DFT results

Formula	Space group	Functional	Result
Ti6CuP2	P-62m	DFT-r2SCAN	modulus of rigidity (G) 94.0 GPa; Young's modulus 235 GPa; Poisson's ratio 0.25; mass density 5.09 g/cm^3; B 154 GPa; A_U 0.10
Sr4SeS3	C2/m	r²SCAN+rVV10	modulus of rigidity (G) 35 GPa; Young's modulus 85 GPa